When LiFe3Ni3SiP3 (Amm2, No. 38) is calculated with r2SCAN, the magnetic moment is 0.00 μB/formula unit.
We ran r2SCAN+rVV10 on Sb3O4Cl (P2/c, No. 13) and found that its total magnetic moment is 0.00 μB per formula unit.